With r2SCAN, we obtain for monoclinic NdRbP$_{4}$O$_{12}$ [C2/c, monoclinic] (at 300 kelvin) an intragranular κ$_{lat}$ along the a axis (grain size 100 nm) of 1.2 W/m-K, a b-axis lattice thermal conductivity of a single 100 nm grain of 1.1 W/m-K and a grain-interior phonon thermal conductivity parallel to c at 100 nm grain size of 1.0 W/m-K. Calculations on monoclinic barium copper zirconium sulfide Ba$_{2}$Cu$_{2}$ZrS$_{5}$ [C2/m, monoclinic] (at 300 kelvin) with r2SCAN yield an intragranular κ$_{lat}$ along the a axis (grain size 100 nm) of 1.2 W/m-K, a b-axis lattice thermal conductivity of a single 100 nm grain of 2.5 W/m-K and a grain-interior phonon thermal conductivity parallel to c at 100 nm grain size of 1.1 W/m-K. With r2SCAN, we obtain for orthorhombic Li$_{2}$Si$_{3}$O$_{7}$ [Pbcm, orthorhombic] (at 600 kelvin) an intragranular κ$_{lat}$ along the a axis (grain size 100 nm) of 2.2 W/m-K, a b-axis lattice thermal conductivity of a single 100 nm grain of 2.9 W/m-K and a grain-interior phonon thermal conductivity parallel to c at 100 nm grain size of 2.6 W/m-K. Calculations on monoclinic ZnMnO$_{5}$P [C2/c, monoclinic] (at 300 kelvin) with r2SCAN+U yield an intragranular κ$_{lat}$ along the a axis (grain size 100 nm) of 2.0 W/m-K, a b-axis lattice thermal conductivity of a single 100 nm grain of 1.4 W/m-K and a grain-interior phonon thermal conductivity parallel to c at 100 nm grain size of 2.0 W/m-K. With r2SCAN, we obtain for trigonal TiZnTeO$_{6}$ [P$\bar{3}$1c, trigonal] (at 300 kelvin) an intragranular κ$_{lat}$ along the a axis (grain size 100 nm) of 3.0 W/m-K, a b-axis lattice thermal conductivity of a single 100 nm grain of 3.0 W/m-K and a grain-interior phonon thermal conductivity parallel to c at 100 nm grain size of 2.4 W/m-K. Calculations on α′-AlH$_{3}$ (at 300 kelvin) with r2SCAN yield an intragranular κ$_{lat}$ along the a axis (grain size 100 nm) of 20 W/m-K, a b-axis lattice thermal conductivity of a single 100 nm grain of 17 W/m-K and a grain-interior phonon thermal conductivity parallel to c at 100 nm grain size of 30 W/m-K. With r2SCAN+U, we obtain for monoclinic BaMnPO$_{4}$F$_{2}$ [P2$_{1}$/c, monoclinic] (at 300 kelvin) an intragranular κ$_{lat}$ along the a axis (grain size 100 nm) of 1.8 W/m-K, a b-axis lattice thermal conductivity of a single 100 nm grain of 0.81 W/m-K and a grain-interior phonon thermal conductivity parallel to c at 100 nm grain size of 1.6 W/m-K. Calculations on Ca2RhSnO6 [P21/c] (at 300 K) with r2SCAN yield an intragranular κ$_{lat}$ along the a axis (grain size 100 nm) of 4.9 W/m-K, a b-axis lattice thermal conductivity of a single 100 nm grain of 5.1 W/m-K and a grain-interior phonon thermal conductivity parallel to c at 100 nm grain size of 4.7 W/m-K. With r2SCAN, we obtain for tetragonal magnesium zirconium nitride MgZrN$_{2}$ [I4$_{1}$/amd, tetragonal] (at 300 kelvin) an intragranular κ$_{lat}$ along the a axis (grain size 100 nm) of 6.6 W/m-K, a b-axis lattice thermal conductivity of a single 100 nm grain of 6.6 W/m-K and a grain-interior phonon thermal conductivity parallel to c at 100 nm grain size of 5.7 W/m-K. With r2SCAN+rVV10, we obtain for HgGa4Sb4Te [R3m] (at 600 K) an intragranular κ$_{lat}$ along the a axis (grain size 100 nm) of 1.6 W/m-K, a b-axis lattice thermal conductivity of a single 100 nm grain of 1.6 W/m-K and a grain-interior phonon thermal conductivity parallel to c at 100 nm grain size of 0.46 W/m-K. Calculations on tetragonal Bi$_{2}$YbO$_{4}$I [P4/mmm, tetragonal] (at 300 kelvin) with r2SCAN yield an intragranular κ$_{lat}$ along the a axis (grain size 100 nm) of 6.3 W/m-K, a b-axis lattice thermal conductivity of a single 100 nm grain of 6.3 W/m-K and a grain-interior phonon thermal conductivity parallel to c at 100 nm grain size of 0.88 W/m-K. Calculations on NaInSe2 [R-3m] (at 300 K) with r2SCAN yield an intragranular κ$_{lat}$ along the a axis (grain size 100 nm) of 2.1 W/m-K, a b-axis lattice thermal conductivity of a single 100 nm grain of 2.1 W/m-K and a grain-interior phonon thermal conductivity parallel to c at 100 nm grain size of 0.93 W/m-K.